Computed values

formula & symmetry & functional & remark & result \\
\hline
defect chalcopyrite HgAl2Se4 & I-4 & DFT-r2SCAN & - & net moment per formula unit 0.00 μB \\
Al₃Ta₂TiHf & P6̄m2, #187 & DFT-r2SCAN & - & magnetic moment per formula unit 0.00 μB \\
TiSiO₄ & Cmmm, #65 & DFT-r2SCAN & - & net moment per formula unit 0.00 μB \\
MgBaAsH & P4/nmm, #129 & DFT-r2SCAN & - & total spin moment 0.00 μB per formula unit \\
CrO3 & Ama2 & r2SCAN+rVV10 & - & net magnetic moment 0.00 μB per formula unit \\
Au₃Cs₃Sb₂ & R3̄m, #166 & DFT-PBE & - & net moment per formula unit 0.00 μB \\
SnMgCu₂S₄ & I4̄2m, #121 & DFT-r2SCAN & - & net moment 0.00 μB per formula unit \\
Cs2IrClBr5 & I4mm & PBEsol+SOC & doubtful & net magnetic moment 0.24 μB/formula unit \\